1. cubic K3Sb, Sm on the K site (Sm(K)), 8c site (0.25, 0.25, 0.25): r²SCAN+rVV10 with HSE06 band edges (remark: further charges may be stable; 4f levels left out) double donor level (+2/+1) above E_v 1.42 eV, double donor level (+2/+1) below E_c 0.05 eV, donor level (+1/0) above E_v 1.46 eV, donor ionization energy (+1/0) 0.01 eV